Simulation summary

* Na<sub>4</sub>Pb (I4/m, No. 87): r²SCAN lightness (L*) 78, a* value 1, yellowness (b*) -1, chroma (C*<sub>ab</sub>) 1
* Ba<sub>2</sub>MgCdAu<sub>4</sub>Zn<sub>4</sub> (C2/m, No. 12), on the lattice of Ba2MgInAu4Zn4: HISS calculated energy gap 0.00 eV
* La<sub>4</sub>Pd<sub>3</sub>Sn (Pmm2, No. 25): r²SCAN PDOS(E<sub>F</sub>) of lanthanum 5d orbitals per eV per atom of La 0.86, PDOS(E<sub>F</sub>) of lanthanum 4f orbitals per eV per atom of La 0.088, PDOS(E<sub>F</sub>) of palladium 4d orbitals per eV per atom of Pd 0.093, PDOS(E<sub>F</sub>) of tin 5s orbitals per eV per atom of Sn 0.021, PDOS(E<sub>F</sub>) of tin 5p orbitals per eV per atom of Sn 0.26
* WC-type molybdenum phosphide (10-10)/orthorhombic strontium metavanadate (100): r²SCAN+rVV10 closest atomic contact across the interface 1.56 Å, interfacial dipole shift -0.931 eV
* NaAgPtF<sub>6</sub> (P-31c, No. 163): r²SCAN energy above the convex hull 10 meV/atom, cohesive energy E<sub>c</sub> 3.52 eV per atom, ρ<sub>calc</sub> 5.53 g/cc, energy of formation including the spin-orbit interaction -1.883 eV per atom
* GaAl<sub>4</sub>AsSb<sub>4</sub> (Imm2, No. 44): PET-OMAD-S+D3(BJ) (machine-learned potential) bulk modulus K 57 GPa
* Sr<sub>2</sub>AlSbO<sub>5</sub> (Pbcm, No. 57): r²SCAN ρ<sub>calc</sub> 5.31 g/cc, E<sub>compound</sub> − E<sub>competing</sub> phases 112 meV/atom, cohesive energy E<sub>c</sub> 5.33 eV per atom
* MgGaTlSe<sub>2</sub>Te<sub>2</sub> (C2, No. 5), +1.5% shear strain between [001] and [010]: r²SCAN lowest zone-center optical phonon frequency (negative if imaginary) 50.66 cm⁻¹